crystal, symmetry, functional, result
KCd2ScTe4, P-3m1, r²SCAN, cell volume V (Z = 1) 273.0 Å³
Ga4AlBAs6, P3m1, PET-MAD-S 1.6 (machine-learned potential), cell volume V 254.9 Å³; number of formula units Z 1
LiFeSe2, I-42d, HSE06, cell volume V 373.8 Å³; number of atoms in the cell 16
Pd-Ni compound PdNi₃, "Fm-3m, No. 225", PBEsol, cell volume V 186.9 Å³; number of atoms in the cell 16; volume per atom 11.68 Å³
NaTaO₂ (sodium tantalum oxide), "R3m, No. 160", r²SCAN, "cell volume V (hexagonal axes, Z = 3) 131.2 Å³; volume per atom 10.93 Å³"
Mg₄S₅O₃, "R3, No. 146", r2SCAN+D3(BJ)-ATM, "cell volume V (hexagonal axes, Z = 3) 531.8 Å³"
Ti-W-Al compound Ti₃WAl₄, "C2, No. 5", MACE-MPA-0 (machine-learned potential), cell volume V (16 atoms) 251.7 Å³
Zr₂HfC₃ (zirconium hafnium carbide), "I4/mmm, No. 139", PBE, cell volume V 154.7 Å³; number of formula units Z 2